Q: What does GGA-PBEsol give for Li$_2$SnF$_6$ (lithium tin fluoride) (P321, no. 150)?
A: The unit cell volume is 311.6 Å³ and the number of formula units Z is 3.

Task: estimate the GGA-PBEsol result for Pb$_5$C$_4$Ge (P3m1, no. 156).
Answer: unit cell volume (10 atoms) 206.8 Å³

Q: What does r2SCAN+U give for Ni$_5$W$_2$O$_{12}$ (nickel tungsten oxide) (R$\bar{3}$, no. 148)?
A: The unit cell volume (hexagonal axes, 57 atoms) is 590.5 Å³.

Q: What does r2SCAN+rVV10 give for Ti2ZrNi (P4/mmm)?
A: The unit cell volume (4 atoms) is 65.59 Å³ and the volume per atom is 16.40 Å³.

Task: estimate the r2SCAN+U result for FeRu(BO$_3$)$_2$ (P$\bar{1}$, no. 2).
Answer: unit cell volume (Z = 1) 93.40 Å³

Task: estimate the GFN1-xTB (tight binding) result for Ge$_7$C (P$\bar{4}$3m, no. 215).
Answer: unit cell volume (Z = 1) 170.1 Å³

Q: What does r2SCAN+rVV10 give for Ta$_8$WOsSb$_2$ (tantalum tungsten osmium antimonide) (P4mm, no. 99)?
A: The unit cell volume (Z = 1) is 223.3 Å³.

Q: What does HISS give for In$_3$Ga$_2$Al$_2$As$_7$ (indium gallium aluminum arsenide) (I$\bar{4}$m2, no. 119)?
A: The unit cell volume is 692.3 Å³ and the number of formula units Z is 2.

Task: estimate the r²SCAN result for MgZn$_2$Te$_3$ (magnesium zinc telluride) (P3m1, no. 156).
Answer: unit cell volume 362.7 Å³ and number of formula units Z 2

Q: What does PET-OMat-S (machine-learned potential) give for MgYAg (P-62m)?
A: The unit cell volume (Z = 3) is 213.3 Å³.

Task: estimate the r2SCAN+rVV10 result for ScInS$_3$ (scandium indium sulfide) (P2$_1$/m, no. 11).
Answer: unit cell volume (Z = 2) 224.3 Å³

Q: What does PBEsol+D3(BJ) give for LiICl2 (P63/mmc)?
A: The unit cell volume is 199.5 Å³, the number of formula units Z is 2 and the volume per atom is 24.93 Å³.